First-principles data

Calculations on Ba3Cr2S6 [R-3c] with DD-RSH-CAM (remark: not the ground state) yield a theoretical largest eigenvalue gap in the neighborhood of the Fermi level of 2.376 eV, a theoretical energy of the lowest unoccupied state relative to the highest occupied state of 2.376 eV and a maximum site-projected spin moment of 3.223 Bohr magnetons.
With r2SCAN with HSE06 band edges, we obtain for a Cu-on-As antisite defect in triclinic Cu6As4S9 [P1] (crystallographic site 1a located at 0.26, 0.75, 1.0) (remark: further charges may be stable) a (-/0) CTL above the VBM of 0.02 eV, a (-/0) CTL below the CBM of 1.09 eV, a (2-/-) CTL above the VBM of 0.29 eV and a (2-/-) CTL below the CBM of 0.81 eV.
With DFT-r2SCAN, we obtain for monoclinic Eu2MgReO6 [P21/c] a ΔHf of -2.77 eV/atom.
With PET-MAD-S 1.6 (machine-learned potential), we obtain for monoclinic In6As2PSb3 [C2/m] an atomic volume of 25.1 Å^3/atom.
With DFT-r2SCAN, we obtain for CaTi2Ga4 [I4/mmm] an elastic constant C11 of 159 GPa, an elastic constant C12 of 59.9 GPa, an elastic constant C13 of 60.5 GPa, an elastic constant C33 of 123 GPa, an elastic constant C44 of 50.6 GPa and an elastic constant C66 of 83.3 GPa.
Calculations on orthorhombic La5As4Te [Immm] with r2SCAN+rVV10 yield a density of 6.16 g cm⁻³, an E_hull (compound itself excluded from the hull) of 10 meV atom⁻¹, a cohesive energy per atom of 5.45 eV/atom and a density of states at the Fermi energy of 0.23 per eV per atom.
With DFT-r2SCAN, we obtain for Heusler Pd2TiSn [Fm-3m] a theoretical band gap with SOC of 0.00 eV.
With r2SCAN shifted to the HSE06 gap, we obtain for rhombohedral GdScO2 [R-3m] a long-wavelength limit of the optical refractive index n∞ of 3.41, an optical dielectric constant of 11.6, a RI at 589 nm of 2.04, a long-wavelength refractive-index anisotropy of 1.083, a Δn at 589 nm of 0.895 and a photon energy hν at the 1 per micron onset of direct absorption of 0.84 eV.
With DFT-r2SCAN, we obtain for orthorhombic Sc6Ag5Zn [Immm] an interband imaginary permittivity ε″ at 0.5 eV of 57, an interband imaginary permittivity ε″ at 0.75 eV of 18, an interband imaginary permittivity ε″ at 1 eV of 9.1, an interband imaginary permittivity ε″ at 1.25 eV of 10, an interband imaginary permittivity ε″ at 1.5 eV of 8.6 and an interband imaginary permittivity ε″ at 2 eV of 7.0.
Calculations on Cs2B12Cl12 [R-3] with DFT-r2SCAN yield a pressure coefficient of the band gap dE_g/dP of 106 meV/GPa, a theoretical band gap volume deformation potential of -0.69 eV, a theoretical change in the smallest direct energy gap per unit volumetric strain of -0.69 eV and an incompressibility K of 6.5 GPa.
Calculations on hexagonal La8RuIn3 [P63mc] with DFT-r2SCAN yield an intraband plasma frequency of 1.43 eV, an rms Fermi velocity ⟨v_F²⟩^(1/2) of 2.20 ×10⁵ m/s, a ρλ of 54.7 ×10⁻¹⁶ Ω m², a lowest Drude plasma frequency of 1.33 eV, a ħω_p (max) of 1.61 eV and a product of bulk resistivity and mean free path (ρ0λ) along the optimal axis of 40.1 ×10⁻¹⁶ Ω m².
With DFT-r2SCAN, we obtain for β′-Gd2Mo3O12 (temp. 300 K) an a-axis κph within one 100 nm crystallite of 0.80 W/m-K, a b-axis lattice thermal conductivity of a single 100 nm grain of 0.79 W/m-K and a c-axis κph within one 100 nm crystallite of 0.71 W/m-K.